DFT results

Compound & Symmetry & Method & Binding energy of a hydrogen-like donor [meV] & Orbital radius of a hydrogen-like donor [Å] & Static permittivity that screens a point charge \\
\hline
α-PbO2-type GeO$_2$ & Pbcn & PBEsol & 17.4 & 29.3 & 14.1 \\
PbSiC$_2$ & I$\bar{4}$2d & r²SCAN & 24.1 & 18.2 & 15.9 \\